First-principles data

- amorphous silicon calcium aluminum oxynitride (Ca/(Si+Ca+Al) = 0.24, Al/(Si+Ca+Al) = 0.11, N/(N+O) = 0.37): r2SCAN+rVV10 (remark: a learned potential made the glass; this method failed its lab check; its conductivities tend to be low) Allen-Feldman thermal conductivity (600 K) 1.21 W/(m K)
- amorphous La₀.₅Ta₀.₅O₂: r2SCAN+rVV10 (remark: a learned potential made the glass; this method failed its lab check; its conductivities tend to be low) Allen-Feldman thermal conductivity (100 K) 0.383 W/(m K), Allen-Feldman thermal conductivity (150 K) 0.502 W/(m K), Allen-Feldman thermal conductivity (200 K) 0.588 W/(m K), Allen-Feldman thermal conductivity (250 K) 0.649 W/(m K), Allen-Feldman thermal conductivity (400 K) 0.746 W/(m K), Allen-Feldman thermal conductivity (500 K) 0.776 W/(m K)
- amorphous Hf₀.₄₆La₀.₃₉Ta₀.₁₅O₁.₈₈: r2SCAN+rVV10 (remark: a learned potential made the glass; this method failed its lab check; its conductivities tend to be low) Allen-Feldman thermal conductivity (100 K) 0.398 W/(m K), Allen-Feldman thermal conductivity (150 K) 0.531 W/(m K), Allen-Feldman thermal conductivity (200 K) 0.627 W/(m K), Allen-Feldman thermal conductivity (250 K) 0.694 W/(m K), Allen-Feldman thermal conductivity (400 K) 0.801 W/(m K), Allen-Feldman thermal conductivity (500 K) 0.833 W/(m K)
- amorphous B₀.₆₉C₀.₃₁ (density 2.101 g/cm³): r2SCAN+rVV10 (remark: a learned potential made the glass; this method failed its lab check; its conductivities tend to be low) Allen-Feldman thermal conductivity (600 K) 2.00 W/(m K)
- amorphous Si₀.₈₄Ti₀.₁₆O₂: r2SCAN+rVV10 (remark: a learned potential made the glass; this method failed its lab check; its conductivities tend to be low) Allen-Feldman thermal conductivity (600 K) 1.10 W/(m K)
- amorphous Ti₀.₇₁Pb₀.₂Nb₀.₀₉O₁.₈₅: r2SCAN+rVV10 (remark: a learned potential made the glass; this method failed its lab check; its conductivities tend to be low) Allen-Feldman thermal conductivity (600 K) 1.06 W/(m K)
- amorphous Al₀.₂₁Si₀.₁Te₀.₆₉O₁.₉: r2SCAN+rVV10 (remark: a learned potential made the glass; this method failed its lab check; its conductivities tend to be low) Allen-Feldman thermal conductivity (600 K) 0.626 W/(m K)
- amorphous In₀.₀₆Ge₀.₂₃As₀.₂S₀.₅₁: r2SCAN+rVV10 (remark: a learned potential made the glass; this method failed its lab check; its conductivities tend to be low) Allen-Feldman thermal conductivity (600 K) 0.207 W/(m K)
- amorphous In71Ge29 oxide: r2SCAN+rVV10 (remark: a learned potential made the glass; this method failed its lab check; its conductivities tend to be low) Allen-Feldman thermal conductivity (100 K) 0.415 W/(m K), Allen-Feldman thermal conductivity (150 K) 0.539 W/(m K), Allen-Feldman thermal conductivity (200 K) 0.621 W/(m K), Allen-Feldman thermal conductivity (250 K) 0.677 W/(m K), Allen-Feldman thermal conductivity (400 K) 0.762 W/(m K), Allen-Feldman thermal conductivity (500 K) 0.787 W/(m K)
- amorphous Si₀.₄₈Se₀.₅₂: r2SCAN+rVV10 (remark: a learned potential made the glass; this method failed its lab check; its conductivities tend to be low) Allen-Feldman thermal conductivity (100 K) 0.155 W/(m K), Allen-Feldman thermal conductivity (150 K) 0.176 W/(m K), Allen-Feldman thermal conductivity (200 K) 0.188 W/(m K), Allen-Feldman thermal conductivity (250 K) 0.196 W/(m K), Allen-Feldman thermal conductivity (400 K) 0.206 W/(m K), Allen-Feldman thermal conductivity (500 K) 0.209 W/(m K)
- amorphous Ti51Al49 oxide: r2SCAN+rVV10 (remark: a learned potential made the glass; this method failed its lab check; its conductivities tend to be low) Allen-Feldman thermal conductivity (600 K) 1.65 W/(m K)
- amorphous silicon aluminum oxynitride (Al/(Si+Al) = 0.39, N/(N+O) = 0.17): r2SCAN+rVV10 (remark: a learned potential made the glass; this method failed its lab check; its conductivities tend to be low) Allen-Feldman thermal conductivity (100 K) 0.453 W/(m K), Allen-Feldman thermal conductivity (150 K) 0.677 W/(m K), Allen-Feldman thermal conductivity (200 K) 0.841 W/(m K), Allen-Feldman thermal conductivity (250 K) 0.961 W/(m K), Allen-Feldman thermal conductivity (400 K) 1.17 W/(m K), Allen-Feldman thermal conductivity (500 K) 1.24 W/(m K)
- amorphous Sn₀.₄₇Zn₀.₃₉In₀.₀₈Ge₀.₀₆O₁.₅₇: r2SCAN+rVV10 (remark: a learned potential made the glass; this method failed its lab check; its conductivities tend to be low) Allen-Feldman thermal conductivity (600 K) 0.910 W/(m K)
- amorphous As19Ge9S72: r2SCAN+rVV10 (remark: a learned potential made the glass; this method failed its lab check; its conductivities tend to be low) Allen-Feldman thermal conductivity (600 K) 0.176 W/(m K)
- amorphous Sn67Zn26W7 oxide: r2SCAN+rVV10 (remark: a learned potential made the glass; this method failed its lab check; its conductivities tend to be low) Allen-Feldman thermal conductivity (600 K) 0.853 W/(m K)
- amorphous La₀.₈₁Si₀.₁₉O₁.₅₉: r2SCAN+rVV10 (remark: a learned potential made the glass; this method failed its lab check; its conductivities tend to be low) Allen-Feldman thermal conductivity (100 K) 0.409 W/(m K), Allen-Feldman thermal conductivity (150 K) 0.529 W/(m K), Allen-Feldman thermal conductivity (200 K) 0.607 W/(m K), Allen-Feldman thermal conductivity (250 K) 0.657 W/(m K), Allen-Feldman thermal conductivity (400 K) 0.731 W/(m K), Allen-Feldman thermal conductivity (500 K) 0.752 W/(m K)